Simulation summary

orthorhombic IrSBr (space group No. 59) | r²SCAN+rVV10 | in-plane effective electron mass m*e,∥: 0.14 m_0 | electron effective mass mn* (density of states): 2.2 m_0 | Nc at 300 K: 8.2e+19 per cm³ | energy distance from the lowest conduction band to the next: 0.00 eV | mh*: 0.19 m_0 | in-plane effective mass of holes: 0.14 m_0